First-principles data

formula & symmetry & method & electron Fröhlich coupling constant & Fröhlich electron-phonon coupling parameter for holes & effective LO phonon energy ħω_LO [meV] \\
\hline
rhombohedral PbRb$_4$Br$_6$ & #167 & r2SCAN+rVV10 and r2SCAN & 7.02 & 8.48 & 16 \\